Cu3Ga3Se4Te2 in Cm by r2SCAN+D3(BJ) → unit cell volume (24 atoms) 588.7 Å³
SrMoF6 in P312 by PET-OMat-S (machine-learned potential) → unit cell volume 143.0 Å³, number of atoms in the cell 8, volume per atom 17.87 Å³